barium indate (Ba2In2O5) in Ima2, +2% biaxial strain in the (001) plane, other dimensions held by r2SCAN meta-GGA (remark: doubtful) => static relative permittivity 16.6
AgCaF5 in P-1 by r2SCAN and HSE06 (remark: has imaginary modes) => static relative permittivity 6.3
Dy3FO12Se4 in P6_3mc by r2SCAN meta-GGA (remark: has imaginary modes) => static relative permittivity 7.4
CaNb2O4 in Pbcm by r2SCAN meta-GGA => static relative permittivity 11.7
BeCdS2 in Pna2_1 by r2SCAN meta-GGA => static relative permittivity 8.8
Ba3Lu4O9 in R3, -2.4% biaxial strain in the (10-10) plane by r2SCAN meta-GGA => static relative permittivity 21.3
yttrium oxytelluride (Y2O2Te) in I4/mmm, -1% biaxial strain in the (110) plane by GGA-PBEsol => static relative permittivity 21.1
FrInO2 in I-42d, -2% uniaxial strain along [100] by r2SCAN meta-GGA => static relative permittivity 12.3